Q: What does r2SCAN give for amorphous Fe76B16Y8 (remark: a learned potential made the glass; this method failed its lab check)?
A: The vibrational thermal conductivity at 300 K is 0.76 W/(m K).

Q: What does r2SCAN give for Co$_{0.68}$Fe$_{0.18}$Sc$_{0.05}$B$_{0.09}$ glass (remark: a learned potential made the glass; this method failed its lab check)?
A: The vibrational thermal conductivity at 300 K is 0.91 W/(m K).